Calculated properties

| Formula | Space group | Theory | Result |
|---|---|---|---|
| rhombohedral Bi2Te2S | R3m | PBE+D3(BJ) | cell volume (hexagonal axes, 15 atoms) 458.1 Å³; volume per atom 30.54 Å³ |
| monoclinic MgZnO2 | C2/c | rigid-ion Morse (force field) | cell volume 297.2 Å³; number of atoms in the cell 32 |
| trigonal ReSSe | P-3m1 | optB88-vdW | cell volume (Z = 2) 116.7 Å³ |
| orthorhombic Rb2KAlP2 | Ibam | r2SCAN+rVV10 | cell volume (24 atoms) 712.8 Å³ |
| hexagonal Au2Ge3 | P63/mmc | rVV10 | cell volume 211.0 Å³; number of formula units Z 2; volume per atom 21.10 Å³ |
| rhombohedral InSbS2 | R3m | LDA | cell volume (hexagonal axes) 289.4 Å³; number of formula units Z 3 |
| K2VBr6 | C2/m | HSE06 | cell volume 579.0 Å³; number of formula units Z 2; volume per atom 32.17 Å³ |
| CaBiO3 | R3 | r2SCAN+rVV10 | cell volume (hexagonal axes) 443.4 Å³; number of atoms in the cell 30 |